Q: What does r²SCAN+D3(BJ)-ATM give for RbCl in R3m?
A: The unit cell volume (hexagonal axes) is 424.5 Å³, the number of atoms in the cell is 12 and the volume per atom is 35.38 Å³.

Q: What does DFT (PBE) give for Cd2SO in P4/mmm?
A: The unit cell volume (4 atoms) is 69.36 Å³.

Q: What does DFT (PBE) give for Sn2TiSiO8 in Immm?
A: The unit cell volume is 262.5 Å³ and the number of formula units Z is 2.

Task: estimate the DFT (PBE) result for Hf8O13 in R-3.
Answer: unit cell volume (hexagonal axes) 891.3 Å³ and number of atoms in the cell 63

Q: What does DFT (r2SCAN) give for La2Zn2BN3 in Pc?
A: The unit cell volume (Z = 4) is 484.8 Å³.

Q: What does r²SCAN+rVV10 give for Ta2CSe2 in P3m1?
A: The unit cell volume is 85.95 Å³ and the number of formula units Z is 1.

Q: What does HISS give for Zr2PdAs3 in P-4m2?
A: The unit cell volume is 111.7 Å³ and the number of atoms in the cell is 6.

Task: estimate the PET-MAD-S 1.6 (machine-learned potential) result for Tl3GaAlSb5 in Imm2.
Answer: unit cell volume 679.2 Å³, number of atoms in the cell 20 and volume per atom 33.96 Å³

Q: What does DFT (r2SCAN) give for Ca2Ru2GeSi in P4mm?
A: The unit cell volume (6 atoms) is 121.8 Å³.

Task: estimate the PET-OMat-S (machine-learned potential) result for InGaPSb in P3m1.
Answer: unit cell volume 113.7 Å³ and number of atoms in the cell 4

Task: estimate the r²SCAN+U result for Li4BiNiO6 in C2.
Answer: unit cell volume (24 atoms) 227.8 Å³ and volume per atom 9.490 Å³

Q: What does MS-PBEl give for Hf3TiC4 in Pm-3m?
A: The unit cell volume (8 atoms) is 95.54 Å³.

Q: What does DFT (PBEsol) give for L10 PdCu in P4/mmm?
A: The unit cell volume is 25.99 Å³ and the number of atoms in the cell is 2.

Q: What does DFT (r2SCAN) give for VW6O12 in R-3?
A: The unit cell volume (hexagonal axes) is 672.0 Å³ and the number of formula units Z is 3.

Q: What does DFT (r2SCAN) give for Y2ScZrSb2 in P-4m2?
A: The unit cell volume (6 atoms) is 153.7 Å³.

Q: What does DFT (PBE) give for PdNiGeSi in Pm?
A: The unit cell volume is 116.9 Å³, the number of atoms in the cell is 8 and the volume per atom is 14.62 Å³.

Task: estimate the DFT (PBE) result for diamond-cubic Ge in Fd-3m.
Answer: unit cell volume (8 atoms) 191.2 Å³ and volume per atom 23.90 Å³

Task: estimate the r²SCAN+rVV10 result for Pb2BiI in R-3m.
Answer: unit cell volume (hexagonal axes) 440.3 Å³ and number of atoms in the cell 12

Q: What does MACE-MPA-0 (machine-learned potential) give for Ta2O5 in Pbam?
A: The unit cell volume is 243.2 Å³ and the number of formula units Z is 2.

Q: What does r²SCAN+rVV10 give for CSe2 in Pa-3?
A: The unit cell volume (12 atoms) is 352.0 Å³.

Q: What does DFT (r2SCAN) give for LaAlSe3 in R-3c?
A: The unit cell volume (hexagonal axes) is 718.0 Å³ and the number of formula units Z is 6.

Task: estimate the DFT-LDA result for alpha-Sn.
Answer: unit cell volume (8 atoms) 263.6 Å³

Q: What does DFT (r2SCAN) give for Rb2FeSe2O6 in R-3m?
A: The unit cell volume (hexagonal axes, Z = 3) is 529.0 Å³.

Q: What does PET-MAD-S 1.6 (machine-learned potential) give for NbRuCo2 in P4/mmm?
A: The unit cell volume (Z = 1) is 50.86 Å³.

Task: estimate the MACE-MPA-0 (machine-learned potential) result for NaLiTa2S6 in Cmmm.
Answer: unit cell volume 416.9 Å³ and number of formula units Z 2

Task: estimate the DFT (r2SCAN) result for Mg3VAu12 in P4/mmm.
Answer: unit cell volume 276.5 Å³ and number of formula units Z 1

Q: What does DFT (r2SCAN) give for β-Cu2HgI4?
A: The unit cell volume (Z = 2) is 467.6 Å³.

Task: estimate the rev-vdW-DF2 result for C54 TiGe2 in Fddd.
Answer: unit cell volume 396.7 Å³ and number of formula units Z 8

Q: What does PET-OMat-S (machine-learned potential) give for RuCo4Al4Si in Amm2?
A: The unit cell volume (Z = 2) is 236.6 Å³.

Task: estimate the DFT (r2SCAN) result for CuZnSe2 in R3m.
Answer: unit cell volume (hexagonal axes) 257.1 Å³, number of formula units Z 3 and volume per atom 21.43 Å³

Task: estimate the DFT (r2SCAN) result for Au2MnGa in P4/mmm.
Answer: unit cell volume (4 atoms) 67.28 Å³

Q: What does r²SCAN+U give for Cs2CuPuI6 in C2/m?
A: The unit cell volume (Z = 2) is 896.6 Å³.